compound; space group; functional; remark; result
Al3Co2Ni2; R-3m, rhombohedral; DFT-r2SCAN; another spin order may be lower; net magnetisation 3.75 μB per formula unit
CrTa2Te6; C2/m, monoclinic; DFT-HSE06; other calculations of this phase find no net moment; total magnetization per formula unit 4.29 μB
C4CaK2; Pn-3m, cubic; DFT-r2SCAN; -; total magnetic moment 0.00 μB/formula unit
B8Fe4Ti; Immm, orthorhombic; DFT-r2SCAN; -; total magnetic moment 0.00 μB/formula unit
CCl2Hf2; P-3m1, trigonal; HSE06+D3; -; magnetic moment 0.00 μB per formula unit
CaFe2O4-type Al2MgO4; -; DFT-r2SCAN; -; net moment 0.00 μB/formula unit
Bi3CuZr5; P63/mcm, hexagonal; DFT-r2SCAN; -; total spin moment per formula unit 0.00 μB
K5Fe2P4; C2; DFT-r2SCAN; -; magnetic moment 0.00 μB/formula unit
CoGe2LaMn; I-4m2, tetragonal; DFT-PBEsol; other calculations of this phase find no net moment; magnetic moment per formula unit 2.03 μB
As2Li9Sb; P-3m1, trigonal; DFT-HSE06; -; magnetic moment per formula unit 0.00 μB
La3IrO7; Cmcm; r²SCAN+rVV10; -; total spin moment 0.00 μB/formula unit
F6Mg2Ni; P42/mnm, tetragonal; r²SCAN+U; -; net magnetic moment 0.00 μB per formula unit
PbFCl-type BrCaF; -; r²SCAN+rVV10; -; magnetic moment 0.00 μB/formula unit
Li8Sb2Te; I4/mmm; DFT-PBEsol; -; magnetic moment 0.00 μB per formula unit
AgKMo3O10; Pnma, orthorhombic; r²SCAN+U; -; total spin moment 0.00 μB/formula unit
MoN4Sc4; I4/mmm, tetragonal; DFT-r2SCAN; -; total spin moment per formula unit 0.00 μB
Be3Co4V; R-3m, rhombohedral; DFT-r2SCAN; the magnetic order is undecided; total magnetic moment per formula unit 0.00 μB
H6LaMgNa; P3, trigonal; DFT-r2SCAN; -; total magnetic moment 0.00 μB/formula unit
V8TlO13; P1; PBE+U; another spin order may be lower; magnetic moment per formula unit 0.99 μB
Ag4Zn2Zr3; I4/mmm, tetragonal; DFT-r2SCAN; -; magnetic moment per formula unit 0.00 μB
Co2Cu3Ni2; Cm, monoclinic; DFT-HSE06; another spin order may be lower; magnetic moment 5.39 μB per formula unit
CaMgB2O5; P21/c; DFT-r2SCAN; -; magnetic moment 0.00 μB/formula unit
Ca5Zn3; I4/mcm, tetragonal; r²SCAN+rVV10; -; magnetic moment per formula unit 0.00 μB
O6SbScZn2; R3, rhombohedral; DFT-r2SCAN; -; magnetic moment 0.00 μB/formula unit
Cu4CoI5; P1; DFT-r2SCAN; the magnetic order is undecided; magnetic moment 2.0 μB per formula unit
RhCo2; P-3m1; RPBE; -; magnetic moment per formula unit 4.16 μB
InTi6Zn5; Immm, orthorhombic; DFT-r2SCAN; the magnetic order is undecided; net magnetic moment 5.89 μB/formula unit
F2LiO2V; P21/m, monoclinic; DFT-r2SCAN; -; total magnetic moment per formula unit 0.00 μB
Cu3O5V; P-1, triclinic; r²SCAN+U; the magnetic order is undecided; total spin moment 0.00 μB/formula unit
Hg2MgMn2Te5; Cm, monoclinic; DFT-r2SCAN; another spin order may be lower; total magnetization per formula unit 10.00 μB
RbK2NbSe4; I-42m; HSEsol; -; total spin moment 0.00 μB/formula unit
Bi2FeGaO6; R3, rhombohedral; revPBE; other calculations of this phase find no net moment; net magnetisation 5.0 μB per formula unit